Task: estimate the r2SCAN+rVV10 result for Sr3PtBO2N [P4/nmm].
Answer: volume of the unit cell (16 atoms) 256.2 Å³

Q: What does SG4 give for LaAuO2 [P2/c]?
A: The conventional cell volume (Z = 2) is 141.9 Å³.